Simulation summary

intermetallic PdAu (I4/mmm) by r²SCAN → cell volume V 259.9 Å³, number of formula units Z 8
tungsten molybdenum sulfide (WMoS4) (Cm) by DFT-LDA → conventional cell volume (12 atoms) 202.5 Å³